Computed values

Within GGA-PBEsol, the strontium silicide Sr2Si (Pnma) is found to have a lowest optical phonon frequency at Γ (imaginary shown as negative) of 61.77 cm⁻¹, an αV/3 (300 K) of 16.47 ppm/°C, a Grüneisen coefficient at a temperature of 300 K of 1.197, a molar heat capacity at constant pressure and 300 K of 73.44 J/(mol K) and a S_298.15 of 121.95 J/(mol K).

Experiment gives Os (P63/mmc) at ambient pressure a linear thermal expansion coefficient of 5.9 10⁻⁶/K (along c, 293 K) and a heat capacity of 6 cal/(mol K) (298 K). Experiment gives Os (close-packed, P63/mmc) at ambient pressure a Grüneisen parameter of 2. Experiment gives Os (hcp, P63/mmc) at ambient pressure a linear thermal expansion coefficient of 4.57 10⁻⁶/K and a linear thermal expansion coefficient of 4.9 10⁻⁶/K (in the basal plane). Within GGA-PBEsol, hcp Os (1.5 GPa) is found to have a lowest optical phonon frequency at Γ (imaginary shown as negative) of 169.3 cm⁻¹, an αV/3 (300 K) of 4.563 ppm/°C, a linear thermal expansion coefficient perpendicular to the c axis at room temperature of 4.090 ppm/°C, a linear thermal expansivity along c at room temperature of 5.509 ppm/°C, a Grüneisen coefficient at a temperature of 300 K of 2.103 and a molar heat capacity at constant pressure and 300 K of 24.16 J/(mol K).